| compound | space group | system | experiment | method | result |
|---|---|---|---|---|---|
| C₄CoO₄Rb | C2/c | - | - | r2SCAN shifted to the HSE06 gap | RI at 589 nm (11° from the c axis) 1.76; refractive index for 589 nm light polarised at an angle of 24° to the a-axis 1.78; RI at 589 nm (along b) 1.83 |
| La₃NOS₂ | C2/m | [100], [010] shear strain component = +2.25% | - | r2SCAN meta-GGA | ε(0) 17.8 |
| KNaIn₂Br₈ (potassium sodium indium bromide) | I4̄m2 | - | - | r2SCAN+rVV10 | magnitude of the Na quadrupole coupling constant 0.425 MHz; Na NQR frequency ν_NQR (highest line) 0.213 MHz |
| scheelite SrWO4 | I41/a | +1.6% uniaxial strain along [110] | unstrained SrWO4 (I41/a): refractive index 1.8618 (at 589 nm, in the basal plane) | HSE06+BSE | binding energy E_b of the lowest-energy direct exciton 1.796 eV; photon energy of the first optically allowed exciton resonance 4.582 eV; RI at 589 nm (incl. excitons) 1.946 |
| Br₈Mn₇O₁₈Sb₁₀ | P1̄ | - | - | r2SCAN+U+rVV10 | effective mass of holes at an angle of 17° to [011] 20 m0; effective mass of holes at an angle of 17° to [011̄] 37 m0 |
| Ca₂Pd₁₇ intermetallic | R3̄m | - | - | r2SCAN meta-GGA | principal EFG component V_zz at the Ca site 1.00 ×10²¹ V/m²; Ca-site field-gradient asymmetry parameter 0.00; magnitude of the Ca quadrupole coupling constant 0.984 MHz; Ca NQR frequency ν_NQR (highest line) 0.211 MHz |
| ordered Ba₀.₅Ca₀.₅Pt₂ | F4̄3m | - | - | r2SCAN meta-GGA | interband imaginary permittivity ε″ at 0.5 eV 45; interband imaginary permittivity ε″ at 0.75 eV 24; interband imaginary permittivity ε″ at 1 eV 18; interband imaginary permittivity ε″ at 1.25 eV 21; interband imaginary permittivity ε″ at 1.5 eV 28; interband imaginary permittivity ε″ at 2 eV 25 |
| C₂I₄O₂Pt₂ | C2/c | -1.6% isotropic strain within the (010) plane | - | r2SCAN+D3(BJ) | mean atomic volume 28.5 Å³/atom |
| Tl2RuBr2Cl4 | C2/m | - | - | r2SCAN+rVV10 | energy above the hull (EAH) 0.0 meV per atom; cohesive energy of the solid 3.12 eV atom⁻¹; density ρ 5.64 g/cm^3; formation energy with SOC -0.898 eV atom⁻¹ |
| BaSn₃ intermetallic | R3̄m | - | - | r2SCAN meta-GGA | ρλ figure of merit along the worst transport axis 34.3 ×10⁻¹⁶ Ω m² |
| PdIn₆Ga₂O₈ (palladium indium gallium oxide) | Fm3̄m | - | - | r2SCAN meta-GGA | energy above the hull (EAH) 0.0 meV per atom; cohesive energy of the solid 4.39 eV atom⁻¹; density ρ 7.04 g/cm^3 |
| CaPd4Si4 | P42/nmc | - | - | r2SCAN meta-GGA | electron occupation of the 4d subshell per palladium atom 9.3; Pd 4d-band center vs. E_F (occupied states) -4.29 eV; electron occupation of the 3p subshell per silicon atom 3.0; Si 3p-band center vs. E_F (occupied states) -4.16 eV |
| Mn₂Co₆C (manganese cobalt carbide) | Fm3̄m | - | - | r2SCAN meta-GGA | Mn 3d contribution to N(E_F) in states per eV per Mn atom 0.62; Co 3d contribution to N(E_F) in states per eV per Co atom 1.32; C 2p contribution to N(E_F) in states per eV per C atom 0.22 |
| Mn₅O₂₄P₆Sn | P1 | - | - | r2SCAN+U | N_v at 300 K 7.1e+19 cm^-3; valence-band separation E_v1 − E_v2 within the VBM spin channel 0.30 eV; E_VBM − E_VBM(opposite spin) 0.55 eV |
| CsLiScBr5 | C2/c | - | - | r2SCAN with spin–orbit coupling | valence-band spin-splitting energy 0.00 meV; valence-band spin-splitting coefficient α 0.00 eV Å; spin splitting Δ_CB 0.00 meV; CB spin-splitting coefficient α 0.00 eV Å |
| FePd₇ intermetallic | Fm3̄m | +0.75% isotropic strain within the (110) plane | - | SevenNet-0 (machine-learned potential) | mean atomic volume 15.3 Å³/atom |
| Sc₃InS₆ (scandium indium sulfide) | R3 | - | - | r2SCAN with spin–orbit coupling | Seebeck coefficient S of the undoped material at 900 K -214 μV/K |
| C₁₂H₁₂Cl₃FN₄O₃S | P1 | - | - | r2SCAN+rVV10 | electron occupation of the 2p subshell per nitrogen atom 3.9; mean energy of the filled nitrogen 2p states measured from the valence band edge -5.24 eV; electron occupation of the 3p subshell per sulfur atom 1.3; mean energy of the filled sulfur 3p states measured from the valence band edge -6.15 eV; electron occupation of the 3p subshell per chlorine atom 5.0; mean energy of the filled chlorine 3p states measured from the valence band edge -2.99 eV |
| InGa₃AlSb₅ (indium gallium aluminum antimonide) | R3m | -1% isotropic strain within the (0001) plane | - | PET-OMat-S (machine-learned potential) | mean atomic volume 30.9 Å³/atom |
| HfSeTe | P3m1 | - | - | r2SCAN+rVV10 | lowest optical phonon frequency at Γ (imaginary shown as negative) 91.39 1/cm |
| Hf2NiAs | P21/m | - | - | r2SCAN meta-GGA | heat of formation -0.86 eV atom⁻¹ |
| Sr₂Au₃Pb intermetallic | R3̄m | - | - | r2SCAN+rVV10 | mean atomic volume 24.5 Å³/atom |
| GaSnGe₂ (gallium tin germanide) | I4̄2d | - | - | HSE06 hybrid DFT | calculated bandgap energy 0.00 eV |
| CaMnOS | P6₃mc | - | - | r2SCAN meta-GGA | mean Bader atomic volume of calcium 12.8 Å³; mean Bader atomic volume of manganese 13.1 Å³; mean Bader atomic volume of oxygen 17.7 Å³; mean Bader atomic volume of sulfur 27.5 Å³ |